Simulation summary

Compound, Symmetry, Case, Functional, Remark, Result, observed
Sr6PtAu2, Pnnm, -, r2SCAN, -, Fermi-level density of states g(EF) in the presence of SOC 0.38 per eV per atom, -
(11-20) Cd1 S1 surface, "R3m, #160", -, r2SCAN, -, VBM depth below vacuum 6.29 eV, Cd1 S1 (phase not stated): surface ionisation energy 7.26 eV (photothreshold)
amorphous HfSiO4, -, "holes trapped by the film itself, mean over sites", HSE06, this method missed its lab check; a learned potential made the glass, "vertical level position in the gap measured from EV, charge change +2 to +1 5.25 eV; vertical trap depth below the conduction band edge for q = +2 → +1 0.69 eV; vertical level position in the gap measured from EV, charge change +1 to 0 2.66 eV; vertical trap depth below the conduction band edge for q = +1 → 0 3.28 eV", -
Bi2 Pd4 Pt1, "C2/m, #12", -, r2SCAN, -, Vzz(Bi) -19.7 ×10²¹ V/m²; electric field gradient asymmetry η at the bismuth nucleus 0.01; magnitude of CQ(Bi) 201 MHz; frequency of the uppermost Bi NQR line 33.5 MHz, -
3R-Lu2CCl2, -, "sheet, 2-layer stack", HSE06+D3, -, cleaving energy 0.20 J m-2, -
Bi6 O20 P4 Sr1, "P-1, #2", holes, r²SCAN + SOC, "The holes are so heavy that they may hop rather than move in bands, which the calculation assumes", Seebeck coefficient at 300 K and a carrier concentration of 1e+18 cm⁻³ 722 μV K⁻¹; Seebeck coefficient at 300 K and a carrier concentration of 1e+19 cm⁻³ 524 μV K⁻¹; Seebeck coefficient at 300 K and a carrier concentration of 1e+20 cm⁻³ 327 μV K⁻¹; Seebeck coefficient at 300 K and a carrier concentration of 1e+21 cm⁻³ 135 μV K⁻¹, -
Ba1 Ca2 Mg1 O8 Si2, "P-3, #147", -, r2SCAN, -, one-dimensional root-mean-square displacement of oxygen at 0 K 5.9 pm; one-dimensional root-mean-square displacement of oxygen at 300 K 9.0 pm; one-dimensional root-mean-square displacement of magnesium at 0 K 4.8 pm; one-dimensional root-mean-square displacement of magnesium at 300 K 7.0 pm; one-dimensional root-mean-square displacement of silicon at 0 K 4.0 pm; one-dimensional root-mean-square displacement of silicon at 300 K 6.2 pm, -
As1 F5 Zn1, "C2/c, #15", -, r2SCAN, -, elastic tensor component C46 -2.2 GPa, -